First-principles data

crystal  space group  system  theory  remark  result  measured
In2SbP  I-42d  -  r²SCAN+rVV10 and r²SCAN  -  strongest IR peak position 288 cm-1; maximum IR mode intensity 433 km/mol; sum of infrared (IR) band intensities 1264 km/mol; ωLO,max 327 cm-1  -
Ca3Ge4  P6_3/m  Si_Ge center, Wyckoff 2d, x = 2/3, y = 1/3, z = 0.25, chemical potentials most favourable to this defect  r²SCAN with HSE06 band edges  -  formation energy with the Fermi level at midgap -0.07 eV  -
Ba2ScCmO6  Fm-3m  -  r2SCAN  -  density of states at the Fermi energy 0.25 per eV per atom  -
Ti4AlN3 MAX phase  -  temperature: 300 K  r2SCAN  -  size of cubic forces relative to harmonic forces in per cent for classical thermal motion 13; Γ_4ph as a percentage of Γ_total for heat-carrying phonons 6; Wigner coherence term as a percentage of total κL 1  -
Ir2Mn  Cm  -  r2SCAN  -  absolute local spin moment on Mn including SOC 3.63 μB  -
γ-CaP2O6  Cc  -  r2SCAN  -  dNN(P–O) 1.48 Å; dNN(Ca–O) 2.30 Å  -
UB2  P6/mmm  La_U center, 1 out of 12  PBEsol+SOC  -  electronic density of states near the Fermi level (within about 0.4 eV) 1.039 states/eV per atom  -
Ti10SrBa9O30  P4  -  PBE0  -  computed electronic band gap 4.12 eV  -
AlYO3  R3c  at the lattice parameters of BiAlO3  HSE06+BSE  -  refractive index at λ = 589 nm from the Bethe–Salpeter equation 2.064  unstrained AlYO3 (perovskite): refractive index = 1.94 (emission peak 347 nm)
Lu2Ba3O5Se  P4/mmm  -  r2SCAN  -  Lu-site Vzz 34.7 ×10²¹ V/m²; asymmetry parameter η of the Lu EFG tensor 0.00; modulus of the lutetium nuclear quadrupole coupling e²Qq/h 2932 MHz; highest-frequency Lu NQR line 628 MHz; Se-site Vzz 7.27 ×10²¹ V/m²; asymmetry parameter η of the Se EFG tensor 0.00  -
K2NiF4-type SnBa2O4  -  (100) surface, d_slab = 10.4 Å  MS1  doubtful: it includes the strain energy of another functional's geometry  surface energy σ 0.87 J/m^2  -
YInTeSe  R3m  (11-20) surface, ending in YInTeSe over YInTeSe  r²SCAN+rVV10  -  surface energy σ 0.63 J/m^2  -
K2CdCr2O8·2H2O  P-1  -  r2SCAN  -  G-modulus 17.1 GPa; Young's modulus 44.3 GPa; Poisson ratio 0.30; density 3.09 g cm⁻³; bulk modulus (K) 34.0 GPa; elastic anisotropy (universal index) 1.3  -
CdCaK2P2  Ibam  -  r²SCAN+rVV10  -  stiffness matrix element C44 10.7 GPa; stiffness matrix element C55 25.9 GPa; stiffness matrix element C66 14.2 GPa  -
OsRhSrO6  P312  -  r2SCAN  -  convex hull distance ΔE_hull 13 meV atom⁻¹; atomization energy per atom 5.18 eV per atom; density 6.37 g cm⁻³; formation energy E_f calculated with spin–orbit coupling (SOC) -1.587 eV per atom  -
C12H14N2S6  P-1  -  r²SCAN+rVV10  -  Pugh ratio (K/G) 2.13; compressional wave velocity 3.49 km s⁻¹; transverse sound velocity 1.88 km s⁻¹; Debye sound velocity vD 2.10 km s⁻¹; θ_Debye 280 K; minimum lattice thermal conductivity 0.81 W/m-K  -